Within DFT (r2SCAN), monoclinic Pd4Y3LaO10 [Pm] (biaxially strained by +2.4% in the (001) plane) is found to have a longest Pd bond length in the first coordination shell of 2.083 angstrom and a (001) out-of-plane strain of -2.558 %.
Within DFT (PBEsol), neutral Pt_Pd (next to 2 Fe, 6 Ni, 2 Pd and 2 Pt) in tetragonal Ni3Pd3PtFe [P-4m2] (32 atoms/cell) is found to have an electronic density of states near the Fermi level (within about 0.4 eV) of 1.227 states/eV per atom, a degree of spin polarisation around EF of -44.17 %, a net magnetic moment of the simulation cell (spin only) of 25.49 Bohr magnetons and a highest spin magnetic moment among all atomic sites of 3.149 Bohr magnetons.
Within PBEsol+DMFT, monoclinic GaAl2Cr6C3 [C2/m] is found to have a theoretical band gap Eg of 0.00 eV.
tetragonal AlWGe [I4mm] was studied in DFT (r2SCAN), where its average Bader charge of W equals -0.99 e, its average Bader charge of Al equals 1.70 e and its average Bader charge of Ge equals -0.71 e.
Within GW (G₀W₀@r2SCAN), Ga4TiO8 [C2/m] is found to have a theoretical smallest direct gap of 4.84 eV, a quasiparticle residue at the top of the valence band of 0.75, a CBM quasiparticle weight Z of 0.75, a bandgap calculated with spin–orbit coupling (SOC) of 4.82 eV and a theoretical minimum direct band gap with spin-orbit coupling of 4.84 eV.
triclinic C10H20MnO12 [P-1] was studied in r2SCAN+U+rVV10, where its E_above_hull equals 127 meV per atom and its crystallographic density Dx equals 1.77 g/cm3.
Within r2SCAN with HSE06 band edges, Co on Sc's site in CaSc2S4 [Pnma] (site 4c at 0.09 0.25 0.9, in the growth that favours it most) is found to have a formation energy (charge +2, Fermi level at VBM) of 1.67 eV, a formation energy (charge +1, Fermi level at VBM) of 1.01 eV, a formation energy (charge 0, Fermi level at VBM) of 1.20 eV, a formation energy (charge -1, Fermi level at VBM) of 2.25 eV and a formation energy (charge -2, Fermi level at VBM) of 4.39 eV.
Within DFT (r2SCAN), NiRhGe2 [Pmc21] is found to have a mean ε2 over 800–2500 nm (interband only, no Drude term) of 22.